CuNiAsS₂ in Cmc2₁, No. 36 by r2SCAN meta-GGA → cell volume per atom 16.0 Å³ per atom
Tm₂CdO₂Cl₄ in P4̄m2, No. 115 by r²SCAN+D4 → cell volume per atom 20.9 Å³ per atom